First-principles data

Rh6SnSb (Fm-3m)
functional: r²SCAN
median phonon energy weighted by contribution to the resistivity at 77 K: 15 meV

Sr2PdAu3Al4 (P-4m2)
functional: PBEsol with spin–orbit coupling
median phonon energy weighted by contribution to the resistivity at 77 K: 6.9 meV

Ca2Cu2Ga (Immm)
functional: r²SCAN
median phonon energy weighted by contribution to the resistivity at 77 K: 12 meV

La2Pd2Ag (P4/mbm)
functional: r²SCAN
median phonon energy weighted by contribution to the resistivity at 77 K: 7.6 meV